{"formula": "NaAlSi", "sg": "P4/nmm, #129", "case": "(100) facet, 10.3 Å thick", "xc": "DFT (PBEsol)", "surface energy [J/m2]": 0.7}
{"formula": "Ag3NSeO3", "sg": "R3c, #161", "case": "(0001) facet", "xc": "r2SCAN meta-GGA", "remark": "may be polar", "surface energy [J/m2]": 0.6}
{"formula": "hexagonal cadmium(II) telluride", "case": "(11-20) facet, CdTe termination above CdTe", "xc": "r²SCAN+rVV10", "surface energy [J/m2]": 0.3}
{"formula": "Ti4Fe", "sg": "I4/m", "case": "(121) surface", "xc": "r2SCAN meta-GGA", "surface energy [J/m2]": 2.0}
{"formula": "Ca3Al2Ge3", "sg": "Pnma, #62", "case": "(100) facet", "xc": "r2SCAN meta-GGA", "surface energy [J/m2]": 0.8}
{"formula": "Hg3BeS4", "sg": "I-42m, #121", "case": "(102) facet", "xc": "r2SCAN meta-GGA", "surface energy [J/m2]": 0.3}
{"formula": "TaW2Si6", "sg": "I4/mmm", "case": "(110) surface", "xc": "r2SCAN meta-GGA", "surface energy [J/m2]": 2.4}
{"formula": "UCu2P2", "sg": "P-3m1, #164", "case": "(11-20) facet, 5.8 Å thick", "xc": "r2SCAN meta-GGA", "remark": "doubtful: the cell isn't fully relaxed", "surface energy [J/m2]": 1.3}
{"formula": "silicon chloride trifluoride", "sg": "Cmc21, #36", "case": "(130) facet", "xc": "r²SCAN+rVV10", "surface energy [J/m2]": 0.1}
{"formula": "ordered Sn0.75Ge0.25O2", "sg": "Cmmm, #65", "case": "(110) facet", "xc": "r2SCAN meta-GGA", "surface energy [J/m2]": 1.4}
{"formula": "BaCaCdPAs", "sg": "Cmc21, #36", "case": "(100) facet, 8.7 Å thick", "xc": "r2SCAN meta-GGA", "surface energy [J/m2]": 0.9}
{"formula": "InSn3Sb", "sg": "Imma, #74", "case": "(013) facet", "xc": "r²SCAN+rVV10", "surface energy [J/m2]": 0.6}
{"formula": "MgFeRhO4", "sg": "Imma, #74", "case": "(001) facet", "xc": "r²SCAN+U", "surface energy [J/m2]": 1.7}
{"formula": "RhGeS", "sg": "P21/c, #14", "case": "(11-1) facet", "xc": "r2SCAN meta-GGA", "surface energy [J/m2]": 1.2}
{"formula": "B1 gallium mononitride", "case": "(110) facet, 7.5 Å thick", "xc": "DFT (PBEsol)", "surface energy [J/m2]": 2.0}
{"formula": "LuTiB4", "sg": "P6/mmm, #191", "case": "(11-24) facet", "xc": "r2SCAN meta-GGA", "surface energy [J/m2]": 2.9}